At the r2SCAN + spin-orbit coupling level, ordered Hg0.5Cd0.5Te (R3m, No. 160) (remark: The undoped crystal's own electrons and holes change the coefficient by 10 μV/K or more up to 10¹⁹ per cm³ at 300 K, up to 10¹⁹ at 600 K and up to 10²⁰ at 900 K, and the second set's often at heavier doping and lower temperature too. Those values, of which some even have their sign reversed, hang on the gap, and on giving electrons and holes the same relaxation time. r2SCAN can close a real gap. HSE06 gives these bands a gap of 0.32 eV) shows an intrinsic a-axis thermopower at 300 K of -71 uV/K, an intrinsic a-axis thermopower at 600 K of -70 uV/K, an intrinsic a-axis thermopower at 900 K of -68 uV/K, an undoped c-axis Seebeck coefficient at 300 K of -63 uV/K, an undoped c-axis Seebeck coefficient at 600 K of -61 uV/K and an undoped c-axis Seebeck coefficient at 900 K of -53 uV/K.

At the r2SCAN meta-GGA level, L12 ZrIr3 (Pm-3m, No. 221) shows an average on-site IFC (Zr) of 214 N/m and an average on-site IFC (Ir) of 218 N/m.

At the r2SCAN meta-GGA level, Lu4Zr3O12 (P1, No. 1) (at 300 K) shows a lattice heat conductivity of 3.2 W/(m K), an isotopically pure κph of 3.2 W/(m K), a κph with boundary scattering for 100 nm grains of 2.2 W/(m K), a lattice contribution to the thermal diffusivity of 1.2 mm²/s, a heat capacity at constant volume (Cv) of 2.57 MJ/(m³ K) and a heat-capacity-weighted mean anharmonic linewidth relative to frequency (%) of 3.0.

According to r2SCAN+rVV10 with HSE06 band edges, an indium dopant on a cadmium site (In_Cd) in Cd4BeSe5 (I-4, No. 82) has a (+/0) donor level above the valence band of 1.95 eV and a (+/0) donor level below the conduction band of 0.02 eV.

According to r2SCAN+U+rVV10 shifted to the HSE06 gap, CoTcCl6 (C2/m) has a n(589 nm) at 43° from the a axis of 2.07, a principal refractive index at 589 nm (43° from b) of 2.07 and a refractive index n for 589 nm light polarised almost normal to the a–b plane of 2.24.

At the r2SCAN meta-GGA level, Y3CuSnS7 (P63) (at 600 K) shows a 50% thermal conductivity accumulation frequency of 38 1/cm and a 90% thermal conductivity accumulation frequency of 115 1/cm.

At the r2SCAN meta-GGA level, Li7AmO6 (R3, No. 146) shows a formation energy of -2.18 eV atom⁻¹.

At the r2SCAN meta-GGA level, Tc3N (P-6m2, No. 187) shows a shear modulus μ of 176 GPa and a modulus of elasticity of 452 GPa.

According to r2SCAN meta-GGA, MgIn2GeN4 (I-4, No. 82) has a calculated density of 5.87 g cm⁻³, an energy above the lowest-energy combination of other phases of 37 meV per atom and a cohesive energy of the solid of 4.07 eV atom⁻¹.

According to GGA-PBEsol, wurtzite ZnS (+1.5% biaxial strain in the (11-20) plane) has a relative change in the (11-20) interplanar spacing of -1.192 %.

According to GGA-PBEsol, LaYCu2Al6 (Amm2, No. 38) has a volume per atom of 18.5 A^3/atom.

According to DFT-LDA, Sc2S (P-3m1, No. 164) (remark: doubtful: it includes the strain energy of another functional's geometry) has a formation energy of -1.39 eV atom⁻¹.

At the r2SCAN meta-GGA level, YNiGa3 (I-4m2, No. 119) shows a real part ε1 of the complex permittivity for 633 nm light of 4.4 and an imaginary dielectric function ε2(633 nm) of 15.

At the r2SCAN meta-GGA level, WCrSi2 (P4mm, No. 99) shows a C11 of 350 GPa, a C12 of 168 GPa, a C13 of 179 GPa, a C33 of 443 GPa, a C44 of 217 GPa and a C66 of 205 GPa.

At the r2SCAN+rVV10 with HSE06 band edges level, K2S(110) (Fm-3m) on MgO(100) (Fm-3m) shows a valence band lineup (K2S measured from MgO) of 1.21 eV and a conduction band lineup (K2S measured from MgO) of -2.13 eV.

At the r2SCAN meta-GGA level, quaternary Heusler CrFeCoGa (F-43m) shows a computed energy band gap of 0.00 eV.

According to HSE06 hybrid DFT, a thin (0001)-oriented layer of HfTa2Nb2 (about 10 Å thick (on the ordered crystal's own axes), with Ti for the outermost Ta) has a net spin moment of 0.57 μB/atom.

According to r2SCAN+U, Li4TiF7 (Imm2) has an electron occupation of the 3d subshell per titanium atom of 1.9, an occupied Ti 3d band centre relative to the VBM of -3.57 eV, an electron occupation of the 2p subshell per fluorine atom of 5.7 and an occupied F 2p band centre relative to the VBM of -5.58 eV.

At the r2SCAN+U+rVV10 level, FePCl8 (Pbcm, No. 57) shows an electron occupation of the 3d subshell per iron atom of 5.8, an occupied Fe 3d band centre relative to the VBM of -5.03 eV, an electron occupation of the 3p subshell per phosphorus atom of 2.5, an electron occupation of the 3p subshell per chlorine atom of 5.3 and an occupied Cl 3p band centre relative to the VBM of -2.35 eV.

At the r2SCAN meta-GGA level, Sc5Si2Bi2 (Cmce) shows a C11 of 146 GPa, a C12 of 42.7 GPa, a C13 of 41.7 GPa, a C22 of 149 GPa, a C23 of 25.6 GPa and a C33 of 145 GPa.

At the r2SCAN meta-GGA level, BaRh2Sn (Pmmn, No. 59) shows an imaginary part of the interband dielectric function at 0.5 eV of 53, an imaginary part of the interband dielectric function at 0.75 eV of 31, an imaginary part of the interband dielectric function at 1 eV of 23, an imaginary part of the interband dielectric function at 1.25 eV of 17, an imaginary part of the interband dielectric function at 1.5 eV of 17 and an imaginary part of the interband dielectric function at 2 eV of 15.

At the r2SCAN meta-GGA level, PdCu2Ag (Cmmm, No. 65) shows a shear modulus μ of 46.2 GPa, a modulus of elasticity of 126 GPa, a Poisson's coefficient ν of 0.36, a calculated density of 10.3 g cm⁻³, a bulk modulus of elasticity of 151 GPa and a universal elastic anisotropy index of 4.0.

According to r2SCAN+rVV10, MnRh2S4 (Fd-3m, No. 227) has a formation energy of -0.77 eV atom⁻¹.

At the LDA+U, by the generalised Bloch theorem level, NaFeMoO5 (P3m1, No. 156) shows a real-space period of the spiral magnetic order using the generalised Bloch theorem of 10 Å.